Calculated properties

## W3MoO12 (Pmm2)
DFT-r2SCAN results
volume of the unit cell: 223.8 Å³
number of atoms in the cell: 16

## LiBiSe2 (R-3m)
HSEsol results
volume of the unit cell (hexagonal axes): 279.5 Å³
number of atoms in the cell: 12
volume per atom: 23.29 Å³